chalcopyrite lithium indium telluride by HSE06 -> unit cell volume 535.5 Å³, number of atoms in the cell 16
RaSr₃ (Pm3̄m) by PBEsol -> unit-cell volume 222.4 Å³, number of atoms in the cell 4
TiVC (P2₁/m) by PBEsol -> unit cell volume 69.62 Å³, number of atoms in the cell 6
KCuSeBr6 (C2) by r2SCAN+rVV10 -> unit-cell volume (18 atoms) 558.2 Å³, volume per atom 31.01 Å³
ordered Mg₀.₂₅Zn₀.₇₅Te (P4̄m2) by r2SCAN -> cell volume V 238.6 Å³, number of atoms in the cell 8
TaReS2Te2 (P-6m2) by r2SCAN+D3(BJ) -> volume of the unit cell 126.8 Å³, number of atoms in the cell 6
BaPbHf₂O₆ (Pmm2) by SevenNet-l3i5 (machine-learned potential) -> volume of the conventional unit cell (Z = 1) 147.3 Å³
PbPt₂O₆ (P3̄1m) by r2SCAN -> unit-cell volume (9 atoms) 110.4 Å³
Sc₅AgSeS₇ (R3m) by PBEsol -> unit-cell volume (hexagonal axes) 912.9 Å³, number of formula units Z 3
HfZr₂NbO₈ (Cm) by PBEsol -> volume of the unit cell 331.0 Å³, number of atoms in the cell 24, volume per atom 13.79 Å³
LaYSc2O6 (P4/mmm) by mBEEF -> volume of the unit cell (Z = 1) 131.3 Å³, volume per atom 13.13 Å³
Sr₃Hf₂O₇ (Ccce) by r2SCAN -> cell volume 698.4 Å³, number of formula units Z 4, volume per atom 14.55 Å³
Rb2Na2MgZn3P4 (Fmm2) by r2SCAN -> conventional cell volume 1124 Å³, number of formula units Z 4, volume per atom 23.41 Å³
Ni₆Cu₂SnPb₁₁ (Pm) by r2SCAN -> unit cell volume (20 atoms) 429.7 Å³
ZrNbSi2 (Pmmm) by PBEsol -> volume of the conventional unit cell 65.78 Å³, number of formula units Z 1
HfSn₃O₈ (P3m1) by PBEsol -> volume of the conventional unit cell 348.9 Å³, number of formula units Z 1, volume per atom 29.08 Å³
K₃LiPa₂S₆ (C2/m) by r2SCAN+rVV10 -> volume of the unit cell 625.7 Å³, number of formula units Z 2
MgHfBi (Fmmm) by PET-OMat-S (machine-learned potential) -> conventional cell volume 597.5 Å³, number of atoms in the cell 24
NaBiO3 (R3c) by r2SCAN -> cell volume V (hexagonal axes) 395.1 Å³, number of atoms in the cell 30, volume per atom 13.17 Å³
Sc2CoP (Amm2) by r2SCAN -> unit cell volume (Z = 2) 133.8 Å³
LiCd2GaTe4 (I-42m) by HSE06 -> conventional cell volume (Z = 2) 523.3 Å³
Mg2BeN2 (I4/mmm) by r2SCAN -> volume of the conventional unit cell (Z = 2) 106.3 Å³
W₄Cr₃ReSn₄ (Amm2) by HSE06 -> unit cell volume 411.7 Å³, number of formula units Z 2
PbInNbS2 (R3m) by PBEsol -> unit cell volume (hexagonal axes) 331.9 Å³, number of atoms in the cell 15
GeC₂N₄ (Pn3̄m) by MACE-MPA-0 (machine-learned potential) -> unit cell volume (Z = 2) 338.6 Å³, volume per atom 24.19 Å³
BaSrCuGa (R3m) by LDA -> unit cell volume (hexagonal axes, Z = 3) 389.0 Å³
Li(CF₄)₃(PF₆) (P1̄) by r2SCAN+rVV10 -> volume of the unit cell 564.0 Å³, number of atoms in the cell 46, volume per atom 12.26 Å³
B₂NSb (P6̄m2) by r2SCAN+rVV10 -> unit-cell volume 63.42 Å³, number of atoms in the cell 4
Mg₃Co₂Ga₇ (C2/c) by PBE -> cell volume (48 atoms) 808.8 Å³
SrPbZnReO₆ (I4̄) by r2SCAN -> volume of the unit cell 251.8 Å³, number of atoms in the cell 20, volume per atom 12.59 Å³
Ba₂Mn₂NiF₁₀ (C2/m) by PBE+U -> cell volume V (60 atoms) 882.6 Å³
RuCuTi₂ (P4/mmm) by rev-vdW-DF2 -> unit-cell volume (4 atoms) 57.63 Å³, volume per atom 14.41 Å³